DFT results

We ran DFT (r2SCAN) on intermetallic CaMgIn in P4/nmm and found that its cohesive energy is 2.48 eV/atom, its states at Fermi level is 0.51 per eV per atom, its unenhanced Sommerfeld coefficient is 3.63 mJ/(mol K²) and its density is 3.55 g/cm³.

When strontium nickel phosphide (SrNi<sub>2</sub>P<sub>2</sub>) in I4/mmm is calculated with PBEsol+DMFT, the electronic heat capacity coefficient γ is 8.050 mJ/(mol K²).

When intermetallic Ca<sub>3</sub>Pt<sub>3</sub>Tl<sub>2</sub>Pb in Amm2 is calculated with DFT (r2SCAN), the energy above hull is 2 meV/atom, the cohesive energy is 4.12 eV/atom, the states at Fermi level is 0.40 per eV per atom, the unenhanced Sommerfeld coefficient is 8.55 mJ/(mol K²), the density is 10.57 g/cm³ and the formation energy with spin-orbit coupling is -0.734 eV/atom.

When intermetallic WPt<sub>5</sub>Zn<sub>4</sub> in P4/mmm is calculated with DFT (r2SCAN), the energy above hull is 18 meV/atom, the cohesive energy is 4.77 eV/atom, the states at Fermi level is 0.28 per eV per atom, the unenhanced Sommerfeld coefficient is 6.5 mJ/(mol K²), the density is 16.39 g/cm³ and the formation energy with spin-orbit coupling is -0.511 eV/atom.

We ran r²SCAN+rVV10 on strontium scandium phosphide (Sr<sub>2</sub>ScP<sub>2</sub>) in Ibam and found that its energy above hull is 93 meV/atom, its cohesive energy is 4.29 eV/atom, its states at Fermi level is 0.29 per eV per atom, its unenhanced Sommerfeld coefficient is 3.45 mJ/(mol K²) and its density is 3.44 g/cm³.

When KCoH3 in P63/mmc is calculated with DFT (r2SCAN), the energy above hull is 0.0 meV/atom, the cohesive energy is 2.75 eV/atom, the states at Fermi level is 0.06 per eV per atom, the unenhanced Sommerfeld coefficient is 0.70 mJ/(mol K²) and the density is 2.72 g/cm³.

When intermetallic NbPd<sub>2</sub> in I4/mmm is calculated with DFT (r2SCAN), the energy above hull is 47 meV/atom, the cohesive energy is 5.27 eV/atom, the states at Fermi level is 0.57 per eV per atom, the unenhanced Sommerfeld coefficient is 4.05 mJ/(mol K²) and the density is 10.64 g/cm³.

We ran DFT (r2SCAN) on BaIr2Zn2 in I4/mmm and found that its energy above hull is 98 meV/atom, its cohesive energy is 4.11 eV/atom, its states at Fermi level is 0.20 per eV per atom, its unenhanced Sommerfeld coefficient is 2.30 mJ/(mol K²), its density is 10.78 g/cm³ and its formation energy with spin-orbit coupling is -0.246 eV/atom.

We ran a learned potential, harmonic, at constant volume, without any electrons' part, on a structure that the potential relaxed and DFT didn't on ScMo<sub>2</sub>C<sub>2</sub>H in Imm2 and found that its harmonic heat capacity at 298 K by a learned potential is 98.4 J/(mol K).

We ran DFT (r2SCAN) on RbNb<sub>2</sub>PS<sub>10</sub> in Pc and found that its vibrational entropy (50 K) is 62 J/(mol K), its vibrational entropy (100 K) is 143 J/(mol K), its vibrational entropy (200 K) is 290 J/(mol K), its vibrational entropy (298 K) is 402 J/(mol K), its vibrational entropy (600 K) is 626 J/(mol K) and its vibrational entropy (1000 K) is 799 J/(mol K).

When ScSiTe3 in P-31m is calculated with r²SCAN+rVV10, the isochoric heat capacity (50 K) is 49.5 J/(mol K), the isochoric heat capacity (100 K) is 83.0 J/(mol K), the isochoric heat capacity (200 K) is 108.0 J/(mol K), the isochoric heat capacity (298 K) is 116.0 J/(mol K), the isochoric heat capacity (600 K) is 122.5 J/(mol K) and the isochoric heat capacity (1000 K) is 124.0 J/(mol K).

When intermetallic Ni<sub>3</sub>Cu in P-6m2 is calculated with DFT (r2SCAN), the energy above hull is 37 meV/atom, the cohesive energy is 4.43 eV/atom, the states at Fermi level is 0.85 per eV per atom, the unenhanced Sommerfeld coefficient is 8.04 mJ/(mol K²) and the density is 9.24 g/cm³.

We ran DFT (r2SCAN) on intermetallic ScMgAu in Pnma and found that its energy above hull is 0.0 meV/atom, its cohesive energy is 3.72 eV/atom, its states at Fermi level is 0.48 per eV per atom, its unenhanced Sommerfeld coefficient is 3.42 mJ/(mol K²), its density is 7.48 g/cm³ and its formation energy with spin-orbit coupling is -0.695 eV/atom.

When TaVSi in Imma is calculated with PBEsol+DMFT, the electronic heat capacity coefficient γ is 5.916 mJ/(mol K²).

When intermetallic Sr<sub>2</sub>Ga<sub>5</sub>Al<sub>3</sub> in P-4m2 is calculated with DFT (r2SCAN), the energy above hull is 48 meV/atom, the cohesive energy is 3.25 eV/atom, the states at Fermi level is 0.20 per eV per atom, the unenhanced Sommerfeld coefficient is 4.6 mJ/(mol K²) and the density is 4.69 g/cm³.

When intermetallic IrIn<sub>5</sub> in I4/mcm is calculated with a learned potential, harmonic, on a structure that the potential relaxed and DFT didn't, the ratio of the lowest phonon gap's upper edge to its lower (1 if there is no gap) by a learned potential is 1.21, the zero-point energy by a learned potential is 19.5 meV per atom and the vibrational entropy at 298 K by a learned potential is 268.8 J/(mol K).

When scandium indium nitride (ScInN<sub>2</sub>) in P4/nmm is calculated with DFT (r2SCAN), the entropy at 298.15 K is 77.68 J/(mol K).

When intermetallic In<sub>3</sub>Sn<sub>2</sub>Bi<sub>2</sub> in Immm is calculated with r²SCAN+rVV10, the energy above hull is 111 meV/atom, the cohesive energy is 2.76 eV/atom, the states at Fermi level is 0.53 per eV per atom, the unenhanced Sommerfeld coefficient is 8.75 mJ/(mol K²), the density is 8.35 g/cm³ and the formation energy with spin-orbit coupling is 0.091 eV/atom.

When lanthanum rhodium silicide (La<sub>2</sub>Rh<sub>3</sub>Si<sub>5</sub>) in Ibam is calculated with r²SCAN, harmonic, the ratio of the lowest phonon gap's upper edge to its lower (1 if there is no gap) by r2SCAN is 1.06, the zero-point energy by r2SCAN is 38.3 meV per atom and the vibrational entropy at 298 K by r2SCAN is 291 J/(mol K).

When Ni<sub>4</sub>BSi in P4/mmm is calculated with PBEsol+DMFT, the electronic heat capacity coefficient γ is 5.952 mJ/(mol K²).

We ran DFT (r2SCAN) on Sr2Ag4Zn5 in Fmmm and found that its energy above hull is 43 meV/atom, its cohesive energy is 2.24 eV/atom, its states at Fermi level is 0.49 per eV per atom, its unenhanced Sommerfeld coefficient is 12.5 mJ/(mol K²) and its density is 6.77 g/cm³.

When intermetallic La<sub>2</sub>InGa<sub>2</sub> in C2/m is calculated with DFT (r2SCAN), the energy above hull is 61 meV/atom, the cohesive energy is 3.88 eV/atom, the states at Fermi level is 0.37 per eV per atom, the unenhanced Sommerfeld coefficient is 4.35 mJ/(mol K²) and the density is 6.66 g/cm³.

When the (0001) surface of nickel germanide (Ni<sub>3</sub>Ge<sub>2</sub>) in R-3m (slab thickness = 6.1 Å) is calculated with PBEsol+DMFT, the electronic heat capacity coefficient γ is 11.785 mJ/(mol K²).

We ran DFT (r2SCAN) on intermetallic La<sub>2</sub>Y in P-3m1 and found that its energy above hull is 19 meV/atom, its cohesive energy is 3.97 eV/atom, its unenhanced Sommerfeld coefficient is 8.28 mJ/(mol K²) and its density is 5.50 g/cm³.

When hafnium vanadium lead carbide (HfV<sub>3</sub>Pb<sub>2</sub>C<sub>2</sub>) in P3m1 is calculated with PBEsol+DMFT, the electronic heat capacity coefficient γ is 14.344 mJ/(mol K²).

As measured, Mg2Ge (Fm-3m) has a linear thermal expansion coefficient of 15 10⁻⁶/K (300 K), a Grüneisen parameter of 1.38 (high-temperature value, thermal expansion), a heat capacity of 16.62 cal/(mol K) (298 K) and a standard entropy of 20.67 cal/(mol K) (298 K). We ran DFT-PBEsol on antifluorite Mg2Ge in Fm-3m and found that its lowest optical phonon at the zone centre (negative if imaginary) is 217.5 cm⁻¹, its mean linear thermal expansion coefficient at 300 K is 15.36 10⁻⁶/K, its mean Grüneisen parameter at 300 K is 1.373, its heat capacity at constant pressure at 300 K is 70.65 J/(mol K) and its entropy at 298.15 K is 88.77 J/(mol K).

When Nb<sub>3</sub>AsN in Cmcm is calculated with DFT (r2SCAN), the energy above hull is 90 meV/atom, the cohesive energy is 6.25 eV/atom, the states at Fermi level is 0.50 per eV per atom, the unenhanced Sommerfeld coefficient is 5.85 mJ/(mol K²) and the density is 8.39 g/cm³.

When SrBiFeTiO<sub>6</sub> in R3 is calculated with r²SCAN+U, the isochoric heat capacity (50 K) is 37 J/(mol K), the isochoric heat capacity (100 K) is 90 J/(mol K), the isochoric heat capacity (200 K) is 165 J/(mol K), the isochoric heat capacity (298 K) is 201 J/(mol K), the isochoric heat capacity (600 K) is 235 J/(mol K) and the isochoric heat capacity (1000 K) is 244 J/(mol K).

When Pt<sub>3</sub>Pd<sub>3</sub>Ge<sub>2</sub>Si in P-6 is calculated with PBEsol+DMFT, the electronic heat capacity coefficient γ is 3.771 mJ/(mol K²).

In experiments on SrZrO3 (Pnma), the heat capacity is 103.4 J/(mol K) (298 K). We ran r²SCAN, quasi-harmonic to first order, at constant pressure, with the electrons' part, if any on SrZrO3 in Pnma and found that its heat capacity at constant pressure at 300 K by r2SCAN is 103.5 J/(mol K).

We ran PBEsol+DMFT on B2 RuAl in Pm-3m and found that its electronic heat capacity coefficient γ is 4.570 mJ/(mol K²).

We ran r²SCAN+U on barium nickel tin oxide (Ba<sub>3</sub>NiSn<sub>2</sub>O<sub>9</sub>) in P-3m1 and found that its isochoric heat capacity (50 K) is 58 J/(mol K), its isochoric heat capacity (100 K) is 162 J/(mol K), its isochoric heat capacity (200 K) is 274 J/(mol K), its isochoric heat capacity (298 K) is 320 J/(mol K), its isochoric heat capacity (600 K) is 358 J/(mol K) and its isochoric heat capacity (1000 K) is 368 J/(mol K).